HSE06 hybrid DFT run on TlAlF₄ (thallium aluminum fluoride) (I4/mcm) finished: high-frequency relative permittivity = 2.60, frequency of the softest optical mode at the Brillouin-zone center = -44 cm-1, highest zone-centre vibrational frequency including the LO shift = 755 cm-1
r2SCAN meta-GGA run on Bi₂Be₂O₅ (bismuth beryllium oxide) (C2/c) finished: high-frequency relative permittivity = 5.47, frequency of the softest optical mode at the Brillouin-zone center = -39 cm-1, highest zone-centre vibrational frequency including the LO shift = 898 cm-1
r2SCAN meta-GGA run on LiMgN (F-43m) finished: high-frequency relative permittivity = 4.55, frequency of the lowest-lying optical mode = 450 cm-1, highest zone-centre vibrational frequency including the LO shift = 661 cm-1, Pekar factor 1/ε_∞ − 1/ε_0 = 0.116
r2SCAN meta-GGA run on C₃O₃Rb₂ (P6̄2m) finished: high-frequency relative permittivity = 2.45, frequency of the softest optical mode at the Brillouin-zone center = 71 cm-1, highest zone-centre vibrational frequency including the LO shift = 1826 cm-1
r2SCAN meta-GGA run on KNaAl₂O₄ (potassium sodium aluminum oxide) (I4̄) finished: high-frequency relative permittivity = 2.56, frequency of the lowest-lying optical mode = 107 cm-1, highest zone-centre vibrational frequency including the LO shift = 924 cm-1, Pekar factor 1/ε_∞ − 1/ε_0 = 0.275
r2SCAN meta-GGA run on BLi₄N₅ (C2/m) finished: high-frequency relative permittivity = 2.99, frequency of the softest optical mode at the Brillouin-zone center = -56 cm-1, highest zone-centre vibrational frequency including the LO shift = 2210 cm-1
r2SCAN meta-GGA run on cotunnite-type PbBr2 (Pnma) finished: high-frequency relative permittivity = 5.56
r2SCAN meta-GGA run on ZnCl2 (R3) finished: high-frequency relative permittivity = 2.67
r2SCAN meta-GGA run on Al₂O₈PTa (P222₁) finished: high-frequency relative permittivity = 2.34
r2SCAN meta-GGA run on BrIO₄Ta₂ (Amm2) finished: high-frequency relative permittivity = 5.68
r2SCAN meta-GGA run on Cs₃TlF₆ (cesium thallium fluoride) (P2₁/c) finished: high-frequency relative permittivity = 2.28, frequency of the softest optical mode at the Brillouin-zone center = 27 cm-1, highest zone-centre vibrational frequency including the LO shift = 445 cm-1
r2SCAN meta-GGA run on SrZrN₂ (strontium zirconium nitride) (R3̄m) finished: high-frequency relative permittivity = 9.07, frequency of the softest optical mode at the Brillouin-zone center = 83 cm-1, highest zone-centre vibrational frequency including the LO shift = 598 cm-1, average frequency ω_avg of the polar lattice vibrations = 95 cm-1
r2SCAN meta-GGA run on AgClSb₂Se₃ (P2₁/m) finished: high-frequency relative permittivity = 14.25
r2SCAN meta-GGA run on cadmoselite (CdSe) finished: high-frequency relative permittivity = 6.36 [expt.: electronic permittivity 6.2]
r2SCAN meta-GGA run on zircon-type LuO₄V (I4₁/amd) finished: high-frequency relative permittivity = 4.14, frequency of the lowest-lying optical mode = 97 cm-1, highest zone-centre vibrational frequency including the LO shift = 972 cm-1, width of the negative-permittivity region between 770 and 1250 cm⁻¹ = 116 cm-1
r2SCAN meta-GGA run on elpasolite F₆NaRb₂Sc finished: high-frequency relative permittivity = 2.14
r2SCAN meta-GGA run on Bi₂O₂S (Pnnm) finished: high-frequency relative permittivity = 9.39
r2SCAN meta-GGA run on hexagonal O₂SY₂ finished: high-frequency relative permittivity = 4.72, frequency of the softest optical mode at the Brillouin-zone center = 141 cm-1, highest zone-centre vibrational frequency including the LO shift = 570 cm-1
r2SCAN meta-GGA run on SrSnO₃ (strontium tin oxide) (R3̄c) finished: high-frequency relative permittivity = 3.96, frequency of the softest optical mode at the Brillouin-zone center = -4 cm-1, highest zone-centre vibrational frequency including the LO shift = 767 cm-1, birefringence in the static limit = 1.77
r2SCAN meta-GGA run on CsNaLi₃Cl₅ (cesium sodium lithium chloride) (Pmc2₁) finished: high-frequency relative permittivity = 2.44, frequency of the softest optical mode at the Brillouin-zone center = 24 cm-1, highest zone-centre vibrational frequency including the LO shift = 445 cm-1, average frequency ω_avg of the polar lattice vibrations = 103 cm-1
r2SCAN meta-GGA run on Cs₂ZrO₃ (cesium zirconium oxide) (Cmcm) finished: high-frequency relative permittivity = 3.38
r2SCAN meta-GGA run on O₆RbTeV (P4₁) finished: high-frequency relative permittivity = 4.68, frequency of the lowest-lying optical mode = 43 cm-1, highest zone-centre vibrational frequency including the LO shift = 919 cm-1, greatest of the three principal refractive indices = 2.19, largest principal component of the Born dynamical charge on vanadium = 8.24 e
r2SCAN meta-GGA run on BLi₂O₄Sb (Cc) finished: high-frequency relative permittivity = 2.76, frequency of the softest optical mode at the Brillouin-zone center = 62 cm-1, highest zone-centre vibrational frequency including the LO shift = 1462 cm-1
r2SCAN meta-GGA run on Mg₃O₁₂Si₃Tb₂ (I4₁/acd) finished: high-frequency relative permittivity = 3.19, frequency of the lowest-lying optical mode = -92 cm-1, highest zone-centre vibrational frequency including the LO shift = 1017 cm-1
r2SCAN meta-GGA run on BaNiO₂ (barium nickel oxide) (Cmcm) finished: high-frequency relative permittivity = 5.26
r2SCAN meta-GGA run on Cd(NO3)Br (Pna21) finished: high-frequency relative permittivity = 3.09
r2SCAN meta-GGA run on Na₃AgBr₄ (sodium silver bromide) (Pm3̄m) finished: high-frequency relative permittivity = 3.33, frequency of the lowest-lying optical mode = 38 cm-1, highest zone-centre vibrational frequency including the LO shift = 198 cm-1, ν(Ag) for oscillation in unison with its own images = 50 cm-1
r2SCAN meta-GGA run on SrGe2Se3 (P-3m1) finished: high-frequency relative permittivity = 13.48
r2SCAN meta-GGA run on BeSiN2 (Pna21) finished: high-frequency relative permittivity = 4.23, frequency of the softest optical mode at the Brillouin-zone center = 184 cm-1, highest zone-centre vibrational frequency including the LO shift = 1115 cm-1
r2SCAN meta-GGA run on B₂KNbO₆ (Pna2₁) finished: high-frequency relative permittivity = 3.23
HSE06 hybrid DFT run on La4O5Te (P-3m1) finished: high-frequency relative permittivity = 5.04, frequency of the lowest-lying optical mode = 59 cm-1, maximum vibrational wavenumber = 528 cm-1
r2SCAN meta-GGA run on BiCuO2 (P21/m) finished: high-frequency relative permittivity = 6.44, frequency of the softest optical mode at the Brillouin-zone center = 58 cm-1, highest zone-centre vibrational frequency including the LO shift = 682 cm-1, average frequency ω_avg of the polar lattice vibrations = 99 cm-1